First-principles data

CaLa2CoO6 in No. 2
functional: r²SCAN+U
E above hull: 43 meV per atom
crystal density: 6.13 g/cc

RbLiCd3O4 in Cm
functional: r²SCAN
E above hull: 3 meV per atom
cohesive energy (E_coh): 3.25 eV per atom
crystal density: 5.88 g/cc

Mg5TeSe4 in P3m1
functional: r²SCAN+rVV10
E above hull: 31 meV per atom
cohesive energy (E_coh): 3.59 eV per atom
crystal density: 3.42 g/cc
heat of formation with spin-orbit effects included: -1.351 eV per atom

VCl4 in P-1
functional: r²SCAN+U+rVV10
E above hull: 13 meV per atom
crystal density: 2.29 g/cc

CsIn2WF8 in No. 2
functional: r²SCAN+U
E above hull: 213 meV per atom
crystal density: 5.15 g/cc

RbNa2ZrF8 in No. 10
functional: r²SCAN
E above hull: 40 meV per atom
cohesive energy (E_coh): 4.52 eV per atom
crystal density: 3.13 g/cc

CaThSi2O7 in C2
functional: r²SCAN
E above hull: 46 meV per atom
cohesive energy (E_coh): 6.81 eV per atom
crystal density: 4.81 g/cc
heat of formation with spin-orbit effects included: -3.423 eV per atom

Rb4SrF6 in R-3c
functional: r²SCAN
E above hull: 49 meV per atom
cohesive energy (E_coh): 4.11 eV per atom
crystal density: 3.84 g/cc

NaLi4Cl5 in No. 12
functional: r²SCAN
E above hull: 12 meV per atom
cohesive energy (E_coh): 3.45 eV per atom
crystal density: 2.12 g/cc

Li3GaAs2 in No. 72
functional: r²SCAN
E above hull: 59 meV per atom
cohesive energy (E_coh): 2.89 eV per atom
crystal density: 3.70 g/cc

Tl2NiVF6 in No. 225
functional: r²SCAN+U
E above hull: 47 meV per atom
crystal density: 7.40 g/cc
heat of formation with spin-orbit effects included: -2.352 eV per atom

BaMn3Fe3O11 in No. 63
functional: r²SCAN+U
E above hull: 0.0 meV per atom
crystal density: 5.52 g/cc

Na3Li3CoF8 in C2/m
functional: r²SCAN+U
E above hull: 50 meV per atom
crystal density: 3.06 g/cc

FrScF4 in No. 63
functional: r²SCAN
E above hull: 4 meV per atom
crystal density: 4.70 g/cc
heat of formation with spin-orbit effects included: -3.856 eV per atom

CaLaFeWO6 in No. 1
functional: r²SCAN+U
E above hull: 51 meV per atom
crystal density: 6.84 g/cc

C34H24F6MnN4O8 in No. 2
functional: r²SCAN+rVV10
E above hull: 291 meV per atom
cohesive energy (E_coh): 5.19 eV per atom
crystal density: 1.76 g/cc

Ca3Ga2Ge4O14 in No. 5
functional: r²SCAN
E above hull: 31 meV per atom
cohesive energy (E_coh): 5.28 eV per atom
crystal density: 4.57 g/cc

K5O2Cl in No. 140
functional: r²SCAN
E above hull: 35 meV per atom
cohesive energy (E_coh): 2.80 eV per atom
crystal density: 2.30 g/cc

Cu3Ni(OH)6Br2 in No. 166
functional: r²SCAN+U
E above hull: 0.0 meV per atom
crystal density: 4.31 g/cc

Tl4ZnCl6 in No. 9
functional: r²SCAN+rVV10
E above hull: 40 meV per atom
cohesive energy (E_coh): 2.98 eV per atom
crystal density: 5.78 g/cc
heat of formation with spin-orbit effects included: -1.194 eV per atom

Sr4SiAs4 in No. 218
functional: r²SCAN+rVV10
E above hull: 0.0 meV per atom
cohesive energy (E_coh): 4.00 eV per atom
crystal density: 4.39 g/cc

Tl2PbCeS4 in No. 10
functional: r²SCAN+rVV10
E above hull: 20 meV per atom
cohesive energy (E_coh): 4.16 eV per atom
crystal density: 6.72 g/cc
heat of formation with spin-orbit effects included: -1.039 eV per atom

Na3UI2Br6 in No. 12
functional: r²SCAN+U
E above hull: 79 meV per atom
crystal density: 4.04 g/cc

V2BrCl3 in No. 12
functional: r²SCAN+U+rVV10
E above hull: 7 meV per atom
crystal density: 3.49 g/cc